Simulation summary

At the r²SCAN with hybrid band edges level, amorphous Ho2Si2O7 on Si (remark: a learned potential made the glass; this method failed its lab check; 4f levels left out) shows a ΔEc (Ho2Si2O7 relative to Si) of 2.072 eV and a ΔEv (Si relative to Ho2Si2O7) of 4.111 eV.
At the optPBE-vdW level, U4Te3O4 (No. 139) shows a maximum local spin moment of 2.483 μ_B.
According to HSE06, LuBr2Cl (No. 5) has a theoretical band-gap energy of 5.24 eV.
At the r²SCAN+U level, Ni3Sb(PO4)4 (Pm) shows an electric field gradient (EFG) Vzz at antimony nuclei of 10.1 ×10²¹ V/m², a quadrupole asymmetry parameter for antimony of 0.66, an absolute value of eQV_zz/h at the antimony nucleus of 132 MHz and a frequency of the uppermost Sb NQR line of 37.1 MHz.